Computed values

BaBrO2(ClO2) in Cm, monoclinic; r²SCAN; r2SCAN high-frequency relative permittivity 3.23
FeAlO2(OH)2 in Fdd2; a study of an altermagnet's splitting in HSE06 (with r2SCAN's k-mesh correction); mean altermagnetic spin-splitting energy calculated with the HSE06 hybrid functional 0.103 eV
WSSe, sheet, -0.8% biaxial strain in its plane; CHGNet 0.3.0 (machine-learned potential); min. optical phonon freq. at Γ (imag. as negative) 156.2 1/cm
LaBeSi in P63/mmc, hexagonal; PBEsol with the coupling to phonons; γ 9.91 mJ/(mol K²)